Computed values

PET-OMATPES (a learned potential that was trained on r2SCAN), at its own relaxed structure and not DFT's gives Ta5Ge3 (space group #140) a unit cell volume of 529.6 Å³, a number of atoms in the cell of 32 and a volume per atom of 16.55 Å³.

r2SCAN meta-GGA gives InAlPSb (space group P3m1) a conventional cell volume (4 atoms) of 109.5 Å³.

DFT (PBEsol) predicts that Ge3Si2C (space group #156) has a volume of the conventional unit cell (6 atoms) of 107.2 Å³.

PET-OMat-S (machine-learned potential) gives TaN (space group P63/mmc) a volume of the unit cell of 43.00 Å³, a number of atoms in the cell of 4 and a volume per atom of 10.75 Å³.

r2SCAN+D3(BJ)-ATM gives Cd5HgTe6 (space group #157) a volume of the unit cell of 417.7 Å³ and a number of atoms in the cell of 12.

r2SCAN meta-GGA predicts that Ag3AsS4 (space group #31) has a volume of the conventional unit cell (Z = 2) of 360.1 Å³.

MACE-MPA-0 (machine-learned potential) predicts that TiHf2VO8 (space group #21) has a cell volume of 310.4 Å³ and a number of formula units Z of 2.

HSE06 hybrid DFT gives CaSbO3 (space group P21/c) a conventional cell volume of 265.4 Å³ and a number of atoms in the cell of 20.

optB86b-vdW predicts that CsVO3 (space group #57) has a unit cell volume (20 atoms) of 380.0 Å³.

r2SCAN meta-GGA predicts that ZrMoGa3 (space group #2) has a unit-cell volume of 1349 Å³ and a number of formula units Z of 16.

MACE-MPA-0+D3(BJ) (machine-learned potential) gives vacancy-ordered double perovskite Cs2TeI6 a conventional cell volume of 1631 Å³ and a number of atoms in the cell of 36.

r2SCAN+rVV10 predicts that RbPu3Br8 (space group #221) has a unit cell volume of 390.7 Å³ and a number of formula units Z of 1.